Fe1 Sb2 Zr6 [P-62m] was studied in r2SCAN meta-GGA, where its total spin moment per formula unit equals 0.00 μB.
Within r²SCAN+D4, Cl1 I2 Nb1 [C2/m] is found to have a total spin moment per formula unit of 0.00 μB.